Simulation summary

Compound	Symmetry	Case	Functional	Result
SrTiF6	Fm-3m	-	r2SCAN	frequency of the strongest IR mode 549 1/cm; I$_{IR}$ of the strongest band 2895 km/mol; ΣI_IR 3442 km/mol; highest polar LO phonon frequency 685 1/cm
YCu2Si2	I4/mmm	-	LDA	volume per atom 14.9 Å³/atom
LaSc2S4	Cmcm	-	r2SCAN	ω$_{p}$ 2.30 eV; rms electron group velocity at E$_{F}$ 3.61 ×10⁵ m/s; ρ$_{0λ}$ product 37.2 ×10⁻¹⁶ Ω m²; minimum plasma energy ħω_p 1.53 eV; ħω_p (max) 3.33 eV; figure of merit ρλ along the optimal transport axis 20.2 ×10⁻¹⁶ Ω m²
LiSr3SbO6	R-3c	electrons	r2SCAN + SOC	S (300 K, doping 1e+18 cm⁻³) -384 μV K⁻¹; S (300 K, doping 1e+19 cm⁻³) -195 μV K⁻¹; S (300 K, doping 1e+20 cm⁻³) -60 μV K⁻¹